First-principles data

CaSi$_{2}$O$_{5}$ (#2) by r²SCAN → ⟨q$_{Bader}$⟩(Ca) 1.63 e, ⟨q$_{Bader}$⟩(Si) 3.33 e, ⟨q$_{Bader}$⟩(O) -1.66 e
Ba$_{5}$As$_{3}$ (#193) by r²SCAN+rVV10 → ⟨q$_{Bader}$⟩(Ba) 1.18 e, ⟨q$_{Bader}$⟩(As) -1.87 e
BaRh2In2 (Fddd) by r²SCAN → ⟨q$_{Bader}$⟩(Ba) 1.30 e, ⟨q$_{Bader}$⟩(Rh) -0.86 e, ⟨q$_{Bader}$⟩(In) 0.21 e
KNaEuTaO$_{5}$ (#129) by r²SCAN → ⟨q$_{Bader}$⟩(K) 0.85 e, ⟨q$_{Bader}$⟩(Na) 0.87 e, ⟨q$_{Bader}$⟩(Eu) 2.10 e, ⟨q$_{Bader}$⟩(Ta) 2.83 e, ⟨q$_{Bader}$⟩(O) -1.33 e
Ti$_{2}$Fe$_{2}$IrPtGa$_{2}$ (#115) by r²SCAN → ⟨q$_{Bader}$⟩(Ti) 1.45 e, ⟨q$_{Bader}$⟩(Fe) -0.12 e, ⟨q$_{Bader}$⟩(Ir) -1.68 e, ⟨q$_{Bader}$⟩(Pt) -1.62 e, ⟨q$_{Bader}$⟩(Ga) 0.32 e
Sc$_{2}$InGa (#51) by r²SCAN → ⟨q$_{Bader}$⟩(Sc) 1.34 e, ⟨q$_{Bader}$⟩(In) -1.21 e, ⟨q$_{Bader}$⟩(Ga) -1.46 e
YScPdAu (#216) by r²SCAN → ⟨q$_{Bader}$⟩(Y) 1.72 e, ⟨q$_{Bader}$⟩(Sc) 1.60 e, ⟨q$_{Bader}$⟩(Pd) -1.54 e, ⟨q$_{Bader}$⟩(Au) -1.78 e
Ba$_{2}$MgScSe$_{5}$ (#36) by r²SCAN+rVV10 → ⟨q$_{Bader}$⟩(Ba) 1.44 e, ⟨q$_{Bader}$⟩(Mg) 1.64 e, ⟨q$_{Bader}$⟩(Sc) 1.80 e, ⟨q$_{Bader}$⟩(Se) -1.27 e
VNi4Zn (C2/m) by r²SCAN → ⟨q$_{Bader}$⟩(V) 0.98 e, ⟨q$_{Bader}$⟩(Ni) -0.31 e, ⟨q$_{Bader}$⟩(Zn) 0.26 e
Sc3Ni2Ir (P4/mmm) by r²SCAN → ⟨q$_{Bader}$⟩(Sc) 1.54 e, ⟨q$_{Bader}$⟩(Ni) -1.41 e, ⟨q$_{Bader}$⟩(Ir) -1.79 e
ScNi2In (P63/mmc) by r²SCAN → ⟨q$_{Bader}$⟩(Sc) 1.57 e, ⟨q$_{Bader}$⟩(Ni) -0.80 e, ⟨q$_{Bader}$⟩(In) 0.04 e
Sr$_{3}$Pd$_{2}$Au$_{2}$Ge$_{4}$ (#71) by r²SCAN → ⟨q$_{Bader}$⟩(Sr) 1.44 e, ⟨q$_{Bader}$⟩(Pd) -0.61 e, ⟨q$_{Bader}$⟩(Au) -1.04 e, ⟨q$_{Bader}$⟩(Ge) -0.25 e
Y$_{8}$SiTe$_{3}$S$_{3}$ (#166) by r²SCAN+rVV10 → ⟨q$_{Bader}$⟩(Y) 1.54 e, ⟨q$_{Bader}$⟩(Si) -2.21 e, ⟨q$_{Bader}$⟩(Te) -1.53 e, ⟨q$_{Bader}$⟩(S) -1.84 e
Ba$_{3}$Nb$_{2}$MoO$_{9}$ (#164) by r²SCAN+U → ⟨q$_{Bader}$⟩(Ba) 1.58 e, ⟨q$_{Bader}$⟩(Nb) 2.65 e, ⟨q$_{Bader}$⟩(Mo) 1.96 e, ⟨q$_{Bader}$⟩(O) -1.33 e
CaIr2Al5 (Immm) by r²SCAN → ⟨q$_{Bader}$⟩(Ca) 1.42 e, ⟨q$_{Bader}$⟩(Ir) -4.49 e, ⟨q$_{Bader}$⟩(Al) 1.51 e
Cs4AuCl3 (Cmmm) by r²SCAN+rVV10 → ⟨q$_{Bader}$⟩(Cs) 0.83 e, ⟨q$_{Bader}$⟩(Au) -0.78 e, ⟨q$_{Bader}$⟩(Cl) -0.85 e